First-principles data

- Al4 Co5 Ta1 (space group P4/mmm): MACE-MPA-0 (machine-learned potential) cell volume V (Z = 1) 121.5 Å³, volume per atom 12.15 Å³
- Li2C2O4·8H2O (space group P-1): r2SCAN+rVV10 unit cell volume 229.1 Å³, number of atoms in the cell 32
- Ga1 In2 Sb3 (space group P3m1): PET-OMat-S (machine-learned potential) unit cell volume 206.5 Å³, number of atoms in the cell 6
- Al1 Ga1 In2 O6 (space group R3): SevenNet-l3i5 (machine-learned potential) volume of the conventional unit cell (hexagonal axes) 337.6 Å³, number of formula units Z 3
- Mo3 Nb1 (space group R3̄m): PBE unit cell volume (hexagonal axes, Z = 3) 197.1 Å³
- CuMoTeO6 (space group P-421m): r2SCAN+U+rVV10 unit cell volume 231.1 Å³, number of formula units Z 2
- Be1 Te7 Zn6 (space group R3): PBEsol unit cell volume (hexagonal axes, Z = 3) 1129 Å³
- lithium triniobate (space group Cm): r2SCAN unit cell volume 319.7 Å³, number of atoms in the cell 24